Simulation summary

PBEsol run on GaSc2GeO2 (space group P4/mmm, No. 123) finished: unit-cell volume (Z = 2) = 186.5 Å³
HSE06 run on Sc2LuY3O9 (space group P3m1, No. 156) finished: unit-cell volume (15 atoms) = 188.2 Å³
rev-vdW-DF2 run on LuYF2Cl4 (space group C2, No. 5) finished: unit-cell volume (Z = 2) = 316.4 Å³
PBE run on CoMnLi2As2 (space group P-4m2, No. 115) (remark: doubtful) finished: unit cell volume = 91.08 Å³, number of formula units Z = 1, volume per atom = 15.18 Å³
r²SCAN+U run on MoAlLi2O4 (space group Cmc2_1, No. 36) finished: unit-cell volume = 289.0 Å³, number of atoms in the cell = 32, volume per atom = 9.030 Å³
PBEsol run on Te (space group P3_121, No. 152) finished: unit cell volume = 96.20 Å³, number of atoms in the cell = 3
r²SCAN+SOC run on Zn3ZrTi2 (space group P4/mmm, No. 123) finished: cell volume V = 97.37 Å³, number of formula units Z = 1
r2SCAN run on Cu32Ba15GeO32 (space group I-4m2, No. 119) finished: volume of the conventional unit cell = 2602 Å³, number of formula units Z = 2
PBEsol run on Al2GaInN3As (space group Pm, No. 6) finished: unit cell volume = 113.7 Å³, number of formula units Z = 1
LDA run on InBi3S3Se3 (space group R3m, No. 160) finished: unit cell volume (hexagonal axes) = 750.3 Å³, number of formula units Z = 3
HSE06 run on Cd4BeS5 (space group I-4) finished: unit cell volume = 453.6 Å³, number of formula units Z = 2, volume per atom = 22.68 Å³
LDA run on Ga (space group Cmce) finished: unit cell volume (8 atoms) = 149.4 Å³, volume per atom = 18.67 Å³
r2SCAN run on Ga4InZn3Ba2 (space group P-4m2, No. 115) finished: conventional cell volume (10 atoms) = 228.4 Å³
HSE06 run on MoRh6Ga (space group P4/mmm) finished: volume of the conventional unit cell = 109.4 Å³, number of atoms in the cell = 8
PET-OMAD-S+D3(BJ) (machine-learned potential) run on P (space group R-3m) finished: unit cell volume (hexagonal axes, 24 atoms) = 462.1 Å³
PET-OMAD-S+D3(BJ) (machine-learned potential) run on AlGaSe2 (space group P-6m2, No. 187) finished: unit-cell volume (8 atoms) = 184.5 Å³
r2SCAN run on Sn2Rh3Ca (space group P6mm, No. 183) finished: conventional cell volume (6 atoms) = 119.5 Å³, volume per atom = 19.92 Å³
MACE-MPA-0 (machine-learned potential) run on InScYN3 (space group Imm2, No. 44) finished: unit cell volume (Z = 2) = 156.9 Å³
r2SCAN run on Pd4FeCr (space group P4/mmm, No. 123) finished: cell volume V = 86.10 Å³, number of atoms in the cell = 6
r²SCAN+rVV10 run on Cd2RbCsSb2 (space group P4mm, No. 99) finished: unit-cell volume = 210.3 Å³, number of atoms in the cell = 6
PBEsol run on Ta5TiC3 (space group P3m1) finished: volume of the conventional unit cell = 121.1 Å³, number of formula units Z = 1
r2SCAN run on Sc3Mo8N16 (space group P63/mmc) finished: conventional cell volume = 547.6 Å³, number of atoms in the cell = 54, volume per atom = 10.14 Å³
HSE06 run on Sn16MgSr15O48 (space group I-42m, No. 121) finished: unit cell volume (160 atoms) = 2091 Å³, volume per atom = 13.07 Å³
LDA run on Pb2SeTe (space group P3m1, No. 156) finished: unit cell volume (4 atoms) = 148.1 Å³
r2SCAN run on OsInO4 (space group P21/c) finished: volume of the conventional unit cell = 143.4 Å³, number of formula units Z = 2
HSE06+D3 run on BeMgTe2 (space group I-42d, No. 122) finished: volume of the conventional unit cell = 417.9 Å³, number of atoms in the cell = 16, volume per atom = 26.12 Å³
r²SCAN+D3(BJ)-ATM run on AlAuV (space group Cmcm, No. 63) finished: unit-cell volume = 188.3 Å³, number of atoms in the cell = 12
PBE run on cubic antiperovskite Mg3SbN finished: unit cell volume = 83.90 Å³, number of formula units Z = 1, volume per atom = 16.78 Å³
PBEsol run on Ga3Bi3Te4Se2 (space group P-1) finished: unit cell volume (Z = 1) = 337.0 Å³
r²SCAN+D3(BJ) run on ReSTe (space group R3m, No. 160) finished: volume of the unit cell (hexagonal axes, 9 atoms) = 187.7 Å³
HSE12s run on AlCoIrSc (space group I-4m2, No. 119) finished: unit cell volume = 111.7 Å³, number of formula units Z = 2, volume per atom = 13.96 Å³
PBE run on IrHfSi (space group Pnma, No. 62) finished: conventional cell volume (Z = 4) = 191.3 Å³, volume per atom = 15.94 Å³